Calculated properties

formula, space group, method, result
CaHfMoO6, P2_12_12, r²SCAN+rVV10, conventional cell volume 230.2 Å³; number of atoms in the cell 18
TaAlN2, P-6, PET-OMat-S (machine-learned potential), unit-cell volume 129.1 Å³; number of atoms in the cell 12